According to r2SCAN shifted to the HSE06 gap, Ga2ZnSe4 [P-42m] has a refractive index at 589 nm (across c) of 2.82 and a refractive index at 589 nm (along c) of 2.83.